Calculated properties

## RbPdH3 [P63/mmc]
MACE-MPA-0 (machine-learned potential) results
min. optical phonon freq. at Γ (imag. as negative): 41.25 1/cm

## BaMgBiF [P4/nmm], -2% biaxial strain in the (001) plane
DFT-PBEsol results
min. optical phonon freq. at Γ (imag. as negative): 62.00 1/cm

## Cd3BeSe4 [R3m]
PET-OMat-S (machine-learned potential) results
min. optical phonon freq. at Γ (imag. as negative): 30.15 1/cm

## Ba2RuSnO6 [P4/mmm]
MACE-MPA-0 (machine-learned potential) results
min. optical phonon freq. at Γ (imag. as negative): 83.59 1/cm

## tetragonal Rh₂NiGe [P4/mmm, no. 123]
PET-OMat-S (machine-learned potential) results
min. optical phonon freq. at Γ (imag. as negative): 102.5 1/cm

## hexagonal Ta₄AuC₂S [P6̄m2, no. 187]
DFT-PBEsol results
min. optical phonon freq. at Γ (imag. as negative): 63.01 1/cm
basal-plane resistivity due to electron-phonon scattering at 300 K: 26.16 micro-ohm cm
ρ_ph(300 K) along c: 84.38 micro-ohm cm
λ_ep: 0.472
electronic MFP λ_e (T = 300 K): 5.151 nm

## rhombohedral Cs₂Rb₂BeAsP [R3m, no. 160], +1.5% (0001) biaxial strain
DFT-PBEsol results
min. optical phonon freq. at Γ (imag. as negative): 30.44 1/cm

## orthorhombic Rb₂LiBi [Cmcm, no. 63]
DFT-HSE06 results
min. optical phonon freq. at Γ (imag. as negative): 38.92 1/cm

## tetragonal Ru₂Ni₃Ag [P4/mmm, no. 123]
PET-OMat-S (machine-learned potential) results
min. optical phonon freq. at Γ (imag. as negative): 82.19 1/cm

## trigonal TaTiMoS₆ [P3m1, no. 156]
r2SCAN+D3(BJ) results
min. optical phonon freq. at Γ (imag. as negative): 22.37 1/cm

## tetragonal TiPdIrAu [I4̄m2, no. 119]
SevenNet-0 (machine-learned potential) results
min. optical phonon freq. at Γ (imag. as negative): 84.80 1/cm

## Mo2N [R-3m]
DFT-HSE06 results
min. optical phonon freq. at Γ (imag. as negative): 133.1 1/cm

## cubic IrNiCuAl [F4̄3m, no. 216]
HISS results
min. optical phonon freq. at Γ (imag. as negative): 189.1 1/cm

## trigonal Ge₆SiC [P3m1, no. 156], -1.5% (0001) biaxial strain
PET-OMAD-S (machine-learned potential) results
min. optical phonon freq. at Γ (imag. as negative): 46.21 1/cm

## trigonal Pt₃Se₄Te₂ [P3m1, no. 156], [112̄0] axis strained uniaxially by +1.6%
r2SCAN+D3(BJ) results
min. optical phonon freq. at Γ (imag. as negative): 30.49 1/cm

## monoclinic tetraarsenic pentasulfide [P2₁, no. 4], using the P₄S₅ cell parameters
r2SCAN+D3(BJ) results
min. optical phonon freq. at Γ (imag. as negative): 32.71 1/cm

## orthorhombic iron(III) niobate [Cmmm, no. 65]
DFT-PBEsol results
remark: not the ground state
min. optical phonon freq. at Γ (imag. as negative): 67.81 1/cm

## B20 iron monosilicide, +3% (001) biaxial strain
DFT-PBEsol results
min. optical phonon freq. at Γ (imag. as negative): 192.8 1/cm

## hexagonal BaTlSe₆I [P6̄m2, no. 187]
SevenNet-0 (machine-learned potential) results
min. optical phonon freq. at Γ (imag. as negative): -27.88 1/cm

## V10InGa [C2/m], -2% biaxial strain in the (100) plane
DFT-r2SCAN results
min. optical phonon freq. at Γ (imag. as negative): 92.64 1/cm

## tetragonal Ga₂Al₃As₅ [I4̄m2, no. 119]
PET-MAD-S 1.6 (machine-learned potential) results
min. optical phonon freq. at Γ (imag. as negative): 62.84 1/cm
lattice thermal conductivity at 300 K, averaged over x, y and z: 34.17 W/(m K)
lattice thermal conductivity perpendicular to the c axis at 300 K: 39.63 W/(m K)
directionally averaged lattice thermal conductivity at 300 K without isotope scattering: 34.65 W/(m K)

## MgPbZnSe3 [P3m1], on the lattice of MgHgZnSe3
DFT-r2SCAN results
min. optical phonon freq. at Γ (imag. as negative): -25.74 1/cm

## arsenopyrite-type FeAsTe, [010] axis strained uniaxially by -1%
N12 results
min. optical phonon freq. at Γ (imag. as negative): 100.2 1/cm

## MoPt2Se4Te2 [P-3m1]
rVV10 results
min. optical phonon freq. at Γ (imag. as negative): 26.67 1/cm